Calculations on tetragonal Ag₄AuZn₅ (P4/mmm) with r2SCAN meta-GGA yield a worst-axis ρ0λ of 10.1 ×10⁻¹⁶ Ω m².

Calculations on ScNiB2 (Pnma) with r2SCAN meta-GGA yield a worst-axis ρ0λ of 21.8 ×10⁻¹⁶ Ω m².

With r2SCAN meta-GGA, we obtain for La6Rh3P (P21/m) a worst-axis ρ0λ of 60.7 ×10⁻¹⁶ Ω m².

Calculations on rhombohedral SrPdAuZn (R3m) with r2SCAN meta-GGA yield a worst-axis ρ0λ of 44.8 ×10⁻¹⁶ Ω m².

With r2SCAN meta-GGA, we obtain for tetragonal CuAg₄ (I4/mmm) a worst-axis ρ0λ of 9.29 ×10⁻¹⁶ Ω m².

With r2SCAN meta-GGA, we obtain for rhombohedral Hf₂RhAl₃ (R3̄m) a worst-axis ρ0λ of 15.6 ×10⁻¹⁶ Ω m².

With r2SCAN meta-GGA, we obtain for rhombohedral HfTi₃Bi₃ (R3̄) a worst-axis ρ0λ of 56.6 ×10⁻¹⁶ Ω m² and a spin polarization of the current of 13 %.

Calculations on tetragonal Ca₂Ni₃IrSi₄ (P4̄m2) with r2SCAN meta-GGA yield a worst-axis ρ0λ of 50.6 ×10⁻¹⁶ Ω m².

Calculations on Y3Pd4Zn4 (Immm) with r2SCAN meta-GGA yield a worst-axis ρ0λ of 24.5 ×10⁻¹⁶ Ω m².

With r2SCAN meta-GGA, we obtain for CaZrCu2 (P4/mmm) a worst-axis ρ0λ of 39.1 ×10⁻¹⁶ Ω m².

Calculations on tetragonal Sr₂MgPd₄Si₃ (P4̄m2) with r2SCAN meta-GGA yield a worst-axis ρ0λ of 24.0 ×10⁻¹⁶ Ω m².

With r2SCAN meta-GGA, we obtain for Ca2Fe6P5 (I4/mmm) a worst-axis ρ0λ of 47.6 ×10⁻¹⁶ Ω m².

Calculations on VMnRu4Si2 (R-3m) with r2SCAN meta-GGA yield a worst-axis ρ0λ of 25.7 ×10⁻¹⁶ Ω m² and a spin polarization of the current of 80 %.

Calculations on tetragonal Ca₅Pd₂Sb (I4/mcm) with r2SCAN meta-GGA yield a worst-axis ρ0λ of 50.2 ×10⁻¹⁶ Ω m².

Calculations on monoclinic Bi₄InS₇ (Cm) with r2SCAN+rVV10 yield a worst-axis ρ0λ of 66.7 ×10⁻¹⁶ Ω m².

Calculations on monoclinic Ba₈In₂Ge (C2/m) with r2SCAN meta-GGA yield a worst-axis ρ0λ of 131 ×10⁻¹⁶ Ω m² and a spin polarization of the current of 97 %.

Calculations on hexagonal Y₃Sc₃IrSi₂ (P6̄2m) with r2SCAN meta-GGA yield a worst-axis ρ0λ of 43.9 ×10⁻¹⁶ Ω m² and a spin polarization of the current of 31 %.

With r2SCAN meta-GGA, we obtain for tetragonal Sr₄YMg₅ (P4/mmm) a worst-axis ρ0λ of 22.2 ×10⁻¹⁶ Ω m² and a spin polarization of the current of -4 %.

With r2SCAN meta-GGA, we obtain for tetragonal Hf₂PdAg₃ (P4mm) a worst-axis ρ0λ of 85.6 ×10⁻¹⁶ Ω m².

With r2SCAN meta-GGA, we obtain for rhombohedral Ag₄Te₃S₈ (R3̄m) a worst-axis ρ0λ of 168 ×10⁻¹⁶ Ω m².

With r2SCAN meta-GGA, we obtain for triclinic EuMoO₄Br (P1̄) a worst-axis ρ0λ of 694 ×10⁻¹⁶ Ω m² and a spin polarization of the current of -92 %.

With r2SCAN meta-GGA, we obtain for monoclinic FeIr₂ (C2/m) a worst-axis ρ0λ of 29.7 ×10⁻¹⁶ Ω m².

With r2SCAN meta-GGA, we obtain for hexagonal FeCoP (P6̄2m) a worst-axis ρ0λ of 78.6 ×10⁻¹⁶ Ω m² and a spin polarization of the current of 34 %.

With r2SCAN meta-GGA, we obtain for triclinic MnNi₆Ir₂ (P1̄) a worst-axis ρ0λ of 14.9 ×10⁻¹⁶ Ω m² and a spin polarization of the current of 34 %.